Computed values

[r²SCAN+rVV10] SrNbO3(100) (Pnma)/CdCN2(11-20) (R-3m) interface (remark: this method failed a lab check: work of separation): work of separation = 1.43 J/m²
[r²SCAN+rVV10] Cu(111) on B-type pentoxide-structured Ta2O5(111) (remark: this method failed a lab check: a work of adhesion's change between two substrates): work of separation = 0.90 J/m², work of adhesion (at most twice the metal's surface energy) = 0.90 J/m², contact angle = 121 degrees
[r²SCAN+rVV10] Hf2Si(001) (I4/mcm)/GeTe(100) (Fm-3m) interface (remark: this method failed a lab check: work of separation): work of separation = 2.79 J/m²
[r²SCAN+rVV10] MoP2(010) (Cmc2_1)/GdVO4(110) (I4_1/amd) interface (remark: this method failed a lab check: work of separation): work of separation = 0.805 J/m²
[r²SCAN+rVV10] ZnPdF6(01-12) (R-3)/SrMnO3(111) (Pm-3m) interface: work of separation = 1.67 J/m², shortest distance across = 1.94 Å, interface dipole = 3.34 eV
[r²SCAN+rVV10] I4/mmm CaO2(001) on I41/a HfGeO4(112), fit 2: work of separation = 1.25 J/m², shortest distance across = 1.91 Å, interface dipole = -2.17 eV
[r²SCAN+rVV10] ScN(100) (Fm-3m)/Ag2MoO4(110) (Fd-3m) interface: work of separation = 1.68 J/m², shortest distance across = 2.01 Å, interface dipole = -1.43 eV
[r²SCAN+rVV10] NbN(10-10) (P-6m2)/CaCN2(01-12) (R-3m) interface (remark: this method failed a lab check: work of separation): work of separation = 0.749 J/m²
[r²SCAN+rVV10] Li(100) (Im-3m)/Nb4N5(001) (I4/m) interface: work of separation = 2.10 J/m², shortest distance across = 1.92 Å, contact potential = 0.0120 eV
[r²SCAN+rVV10] BaAg5(10-10) (P6/mmm)/C(0001) (P6_3/mmc) interface: work of separation = 0.594 J/m², shortest distance across = 3.02 Å, contact potential = -1.55 eV
[r²SCAN+rVV10] Ti2GaN(0001) (P6_3/mmc)/Zr3GeO8(101) (I-42m) interface (remark: this method failed a lab check: work of separation): work of separation = 3.01 J/m²
[r²SCAN+rVV10] TiAl(101) (P4/mmm)/Al(111) (Fm-3m) interface: work of separation = 3.22 J/m², shortest distance across = 2.77 Å, contact potential = 0.305 eV
[r²SCAN+rVV10] Fm-3m ScS(100) on I4/mmm SrO2(001) (remark: this method failed a lab check: work of separation): work of separation = 5.99 J/m²
[r²SCAN+rVV10] Fd-3m ZnAl2S4(111) on R-3m Bi2Se3(0001): work of separation = 0.571 J/m², shortest distance across = 2.38 Å, interface dipole = 0.630 eV
[r²SCAN+rVV10] TaB2(10-12) (P6/mmm)/Sr3GeO(010) (Pnma) interface (remark: this method failed a lab check: work of separation): work of separation = 1.94 J/m²
[r²SCAN+rVV10] CuAl2(110) (I4/mcm)/GeS(100) (Pnma) interface (remark: this method failed a lab check: work of separation): work of separation = 0.86 J/m²
[r²SCAN+rVV10] I4/mmm La2BiO2(101) on Fm-3m PbSe(110) (remark: this method failed a lab check: work of separation): work of separation = 0.67 J/m²
[r²SCAN+rVV10] Fm-3m GeTe(110) on P21/m PbTi3O7(100): work of separation = 0.45 J/m², shortest distance across = 1.85 Å, interface dipole = 1.02 eV
[r²SCAN+rVV10] Cmc21 Bi2SiO5(110) on Pnma GdScO3(100): work of separation = 1.47 J/m², shortest distance across = 2.08 Å, interface dipole = -0.72 eV
[r²SCAN+rVV10] Pm-3m Sr3SnO(100) on R-3 Mo3Te4(10-11): work of separation = 1.75 J/m², shortest distance across = 3.11 Å, contact potential = -2.09 eV
[r²SCAN+rVV10] R3m GeTe(11-20) on I4/mmm Na2HgO2(001): work of separation = 0.28 J/m², shortest distance across = 3.23 Å, interface dipole = 0.66 eV
[r²SCAN+rVV10] I41/amd TiO2(112) on I-42d ZnGeP2(100): work of separation = 0.67 J/m², shortest distance across = 2.00 Å, interface dipole = 0.63 eV
[r²SCAN+rVV10] Mg2GeO4(110) (Fd-3m)/BiScO3(010) (Cc) interface: work of separation = 2.86 J/m², shortest distance across = 1.77 Å
[r²SCAN+rVV10] In(101) on TaC(110) (rock salt structure): work of separation = 2.50 J/m², work of adhesion (at most twice the metal's surface energy) = 1.03 J/m², contact angle = 0 degrees, spacing = 2.25 Å